Simulation summary

Crystal  Symmetry  Case  Theory  Remark  Result  experimental value
B1 RbF  -  under 2 GPa  GW (G₀W₀@PBE)  -  calculated VBM–CBM gap 9.19 eV  RbF (NaCl structure, Fm-3m) at ambient pressure: band gap = 10.3 eV
ScSn2  I41/amd  -  phonons alone in r2SCAN, at 300 K  -  electron MFP at 300 K from r²SCAN 6.3 nm  -
ScTaO4  Cmmm  -  PBE  doubtful  electron effective mass m* 0.88 m₀  -
NaBeF3  R-3c  -  r2SCAN+rVV10  -  lowest optical phonon frequency at Γ 95 cm-1; highest zone-centre vibrational frequency including the LO shift 1148 cm-1  -
TiNbP4  Cm  -  r2SCAN  -  mean atomic volume 15.8 Å³/atom  -
Tl2PtCl6  Fm-3m  gap: HSE06, wavelength: 589, thickness: 500  r2SCAN+rVV10 with independent particles and HSE06's gap  -  high-frequency dielectric constant ε∞ in the independent-particle approximation 4.68  -
Mo3SeI4  C2/m  -  r2SCAN  -  calculated VBM–CBM gap 1.40 eV  -
CsScO2  I-42d  -  r2SCAN  -  E_f -2.92 eV/atom  -
ZrNbN  P3m1  -  PBEsol  -  intrinsic resistivity at 300 K 32.9 micro-ohm cm  -
Mg6ZnO7  R-3m  -  PBEsol  -  low-frequency dielectric constant 11.6  -
Ir2RhAg  P3m1  -  r2SCAN  -  mean density of states in a window of roughly ±0.2 eV centred on EF 0.942 states/eV per atom; average Fermi velocity 4.672 10⁵ m/s; Voigt–Reuss–Hill shear modulus 102.2 GPa; modulus of elasticity (Hill average) 269.4 GPa; elastic stiffness c11 486.2 GPa; elastic stiffness c12 170.7 GPa  -
BeMoO4  F-43m  -  PET-OMat-S+D3(BJ) (machine-learned potential)  without LO-TO splitting  top zone-centre optical mode 999 cm-1  -